Calculated properties

- Pd$_{3}$S (space group Cmcm, orthorhombic): r2SCAN elastic constant (C11) 242 GPa, elastic constant (C12) 142 GPa, elastic constant (C13) 104 GPa, elastic constant (C22) 257 GPa, elastic constant (C23) 102 GPa, elastic constant (C33) 107 GPa
- Mg$_{2}$Ag$_{3}$Sn$_{2}$ (space group Immm, orthorhombic): r2SCAN elastic constant (C44) 19.9 GPa, elastic constant (C55) 26.8 GPa, elastic constant (C66) 16.3 GPa
- Sr$_{4}$Rh$_{3}$C$_{5}$ (space group C2/m, monoclinic): r2SCAN elastic constant (C11) 114 GPa, elastic constant (C12) 36.8 GPa, elastic constant (C13) 84.1 GPa, elastic constant (C22) 161 GPa, elastic constant (C23) 42.8 GPa, elastic constant (C33) 99.3 GPa
- CsMgI$_{3}$ (space group P6$_{3}$/mmc, hexagonal): r2SCAN+rVV10 elastic constant (C11) 30.4 GPa, elastic constant (C12) 9.9 GPa, elastic constant (C13) 5.2 GPa, elastic constant (C33) 36.3 GPa, elastic constant (C44) 0.8 GPa
- YCuGa (space group P-6m2, hexagonal): r2SCAN elastic constant (C11) 183 GPa, elastic constant (C12) 60.4 GPa, elastic constant (C13) 54.9 GPa, elastic constant (C33) 109 GPa, elastic constant (C44) 51.7 GPa
- BiCu$_{2}$AlSe$_{4}$ (space group I-42m, tetragonal): r2SCAN+rVV10 elastic constant (C11) 78.8 GPa, elastic constant (C12) 62.9 GPa, elastic constant (C13) 54.2 GPa, elastic constant (C33) 72.9 GPa, elastic constant (C44) 2.3 GPa, elastic constant (C66) 5.5 GPa
- Cu2AuAl (space group I4/mmm): r2SCAN elastic constant (C11) 178 GPa, elastic constant (C12) 165 GPa, elastic constant (C13) 123 GPa, elastic constant (C33) 202 GPa, elastic constant (C44) 70.8 GPa, elastic constant (C66) 94.8 GPa
- ScTa$_{5}$C$_{6}$ (space group C2/m, monoclinic): r2SCAN elastic constant (C44) 253 GPa, elastic constant (C55) 251 GPa, elastic constant (C66) 225 GPa, elastic constant (C15) -38.8 GPa, elastic constant (C25) 41.4 GPa, elastic constant (C35) 0.4 GPa
- BaY$_{2}$NiO$_{5}$ (space group Immm, orthorhombic): r2SCAN+U elastic constant (C11) 288 GPa, elastic constant (C12) 54.0 GPa, elastic constant (C13) 115 GPa, elastic constant (C22) 281 GPa, elastic constant (C23) 69.9 GPa, elastic constant (C33) 251 GPa
- Ca$_{2}$Pt$_{2}$In$_{3}$Ga (space group Cm, monoclinic): r2SCAN elastic constant (C46) 1.1 GPa
- LaNbN$_{2}$ (space group Pnma, orthorhombic): r2SCAN elastic constant (C11) 405 GPa, elastic constant (C12) 126 GPa, elastic constant (C13) 119 GPa, elastic constant (C22) 272 GPa, elastic constant (C23) 127 GPa, elastic constant (C33) 363 GPa
- Zr4IrAl (space group I422): r2SCAN elastic constant (C11) 178 GPa, elastic constant (C12) 116 GPa, elastic constant (C13) 97.6 GPa, elastic constant (C33) 173 GPa, elastic constant (C44) 43.7 GPa, elastic constant (C66) 23.1 GPa